Fe4Al3(001) [#139]
functional: r2SCAN meta-GGA
remark: on (001), next to Al
r2SCAN N2(g) dissociative chemisorption barrier: 1.17 eV